Computed values

Compound  Space group  System  Functional  Surface energy [J/m²]
Nb<sub>5</sub>Sn(100) surface  Cmmm  film 9.2 angstroms in thickness  r2SCAN  2.09